Computed values

F4K2MoO3 (space group Cmc21) | r2SCAN+rVV10 | magnetic moment: 0.00 μB/formula unit